Simulation summary

Calculations on La2Co2Zn2C (C2/m, monoclinic) with r2SCAN yield a ΔH_f of -0.20 eV/atom.
With r2SCAN with HSE06's shift, we obtain for amorphous Sn63In19Al18 oxide (remark: a learned potential made the glass) an optical constant n at 633 nm of 2.025.